Simulation summary

* DyCuAs$_2$ in P4/nmm, #129: r2SCAN meta-GGA E$_{hull}$ 0.0 meV/atom, DOS at the Fermi level 0.21 per eV per atom, band-structure Sommerfeld coefficient γ$_{band}$ 1.92 mJ/(mol K²), density 8.41 g/cm³
* Zr$_3$NiPdAuZn$_3$ in P$\bar{6}$, #174: r2SCAN meta-GGA E$_{hull}$ 8 meV/atom, atomization energy per atom 4.27 eV atom⁻¹, DOS at the Fermi level 0.67 per eV per atom, band-structure Sommerfeld coefficient γ$_{band}$ 14.13 mJ/(mol K²), density 9.06 g/cm³, DFT+SOC formation energy -0.541 eV atom⁻¹
* Y$_4$ZrCo$_5$ in P4/mmm, #123: r2SCAN meta-GGA E$_{hull}$ 17 meV/atom, atomization energy per atom 4.72 eV atom⁻¹, DOS at the Fermi level 0.43 per eV per atom, band-structure Sommerfeld coefficient γ$_{band}$ 10.0 mJ/(mol K²), density 6.56 g/cm³
* Tl$_5$Ca$_3$Cl$_{12}$ in P$\bar{6}$2m, #189: r2SCAN+rVV10 E$_{hull}$ 42 meV/atom, atomization energy per atom 3.60 eV atom⁻¹, DOS at the Fermi level 0.26 per eV per atom, band-structure Sommerfeld coefficient γ$_{band}$ 12.4 mJ/(mol K²), density 4.62 g/cm³, DFT+SOC formation energy -1.844 eV atom⁻¹